| compound | symmetry | method | result |
|---|---|---|---|
| VW2 | I4/mmm | PBEsol | E_form -0.10 eV/atom |
| LiTaH4 | P4/mmm | r2SCAN | ρλ figure of merit along the worst transport axis 188 ×10⁻¹⁶ Ω m² |
| PuNiPbO₆ | P3̄1c | HSE06 | theoretical bandgap energy 1.05 eV |
| stannite-type copper cobalt tin sulphide | - | RPBE | theoretical direct band gap 0.25 eV |